Simulation summary

Compound & Space group & Case & observed & Functional & Remark & Result \\
\hline
Rb2SrTlSb2 & Pmc21 & - & - & r2SCAN+rVV10 & - & nearest neighbours (Tl–Sb) 3.04 Å; nearest neighbours (Sr–Sb) 3.37 Å; nearest neighbours (Rb–Sb) 3.58 Å; nearest neighbours (Rb–Tl) 3.71 Å \\
Ga2AlPSb2 & P3m1 & uniaxial [1-100] strain of +1.5% & - & r2SCAN meta-GGA & - & lattice constant a 4.235 Å; lattice constant c 10.28 Å; density 4.632 g/cm³; mean distance to the nearest neighbour 2.513 Å; shortest distance from P to its first shell of neighbours 2.360 Å; longest distance from P to its first shell of neighbours 2.545 Å \\
HfRh6Sb & P4/mmm & - & - & r2SCAN meta-GGA & - & shear modulus 110 GPa; Young's modulus 286 GPa; Poisson ratio 0.29; density 12.6 g/cm³; hydrostatic bulk modulus 233 GPa; universal anisotropy index 0.59 \\
stibnite (antimony(III) sulfide) & - & -1.5% isotropic strain within the (100) plane & - & rev-vdW-DF2 & - & hole mass (harmonic mean over directions) 0.850 m_e; energy relative to the unstrained cell 3.144 meV/atom; mean in-plane stress, positive in tension -1.385 GPa \\
Mo3Se4S2 & P3m1 & CB electrons & - & r2SCAN + spin-orbit coupling & The undoped crystal's own electrons and holes change the coefficient by 10 μV/K or more up to 10¹⁸ per cm³ at 600 K and up to 10¹⁹ at 900 K, and the second set's often at heavier doping and lower temperature too. Those values hang on the gap, and on giving electrons and holes the same relaxation time. r2SCAN usually makes a gap too narrow. HSE06 gives these bands a gap of 0.83 eV & Seebeck coefficient at 300 K (doping 1e+18 per cm³) -493 μV/K; Seebeck coefficient at 300 K (doping 1e+19 per cm³) -295 μV/K; Seebeck coefficient at 300 K (doping 1e+20 per cm³) -105 μV/K; Seebeck coefficient at 300 K (doping 1e+21 per cm³) -9 μV/K \\
ScIr3B3 & P63/m & 193Ir Mössbauer effect & - & r2SCAN meta-GGA & - & isomer shift against Ir metal (Ir) 0.58 mm/s \\
wurtzite gallium(III) nitride & P63mc & - & formation enthalpy = -37.7 kcal/mol (standard heat of formation extracted from N2 equilibrium pressure curve, equilibrium N2 pressure) & DFT (PBE) & - & energy of formation -0.44 eV per atom \\
Sr3IrAg & C2/m & - & - & r2SCAN meta-GGA & - & net moment 0.04 μB per atom \\
AlTi4N3 MAX phase & - & - & - & DFT (PBE) & the same as without the splitting, since it is a metal in PBE & highest phonon at Γ with LO-TO splitting 595 cm⁻¹ \\
a-La19.6Zr19.6O45.7N15.2 & - & - & - & r2SCAN+rVV10 & a learned potential made the glass & density 5.83 g/cm³ \\
Mg6AgIn2 & P-62m & - & - & r2SCAN meta-GGA & - & states at the Fermi level 0.35 per eV per atom \\
germanium monotelluride & P63mc & - & - & HSE06 hybrid DFT & - & theoretical least direct gap 1.12 eV \\